Ca-La-Ru compound CaLaRu<sub>4</sub> in F-43m by DFT (PBE) → density 8.64 g/cm3, decomposition energy (negative if stable) 103 meV atom⁻¹, crystal binding energy relative to isolated atoms 5.49 eV per atom, density of states at the Fermi level 1.58 per eV per atom
K<sub>2</sub>TaSbO<sub>6</sub> in Fm-3m by r2SCAN meta-GGA → density 6.31 g/cm3, decomposition energy (negative if stable) 13 meV atom⁻¹, crystal binding energy relative to isolated atoms 5.27 eV per atom
lithium gallium iodide (LiGaI<sub>3</sub>) in P6<sub>3</sub>/mcm by r²SCAN+rVV10 → density 4.34 g/cm3, decomposition energy (negative if stable) 41 meV atom⁻¹, crystal binding energy relative to isolated atoms 2.64 eV per atom
ZrTiN<sub>2</sub>Cl<sub>2</sub> in P2<sub>1</sub>/m, spin-restricted by r²SCAN+rVV10 → density 3.60 g/cm3, crystal binding energy relative to isolated atoms 5.84 eV per atom
GdHS in P-6m2 by DFT (PBE) → density 6.70 g/cm3, decomposition energy (negative if stable) -116 meV atom⁻¹, crystal binding energy relative to isolated atoms 4.55 eV per atom
cesium gadolinium oxide (Cs<sub>5</sub>GdO<sub>4</sub>) in Cm by r2SCAN meta-GGA → density 5.05 g/cm3, decomposition energy (negative if stable) -4 meV atom⁻¹, crystal binding energy relative to isolated atoms 3.68 eV per atom
CsLiHfSe3 in Cmcm by r2SCAN meta-GGA → density 5.62 g/cm3, decomposition energy (negative if stable) 6 meV atom⁻¹, crystal binding energy relative to isolated atoms 4.27 eV per atom
Hf-Rh-Sn compound HfRhSn in F-43m by r2SCAN meta-GGA → density 10.62 g/cm3, decomposition energy (negative if stable) 24 meV atom⁻¹, crystal binding energy relative to isolated atoms 5.77 eV per atom, density of states at the Fermi level 1.19 per eV per atom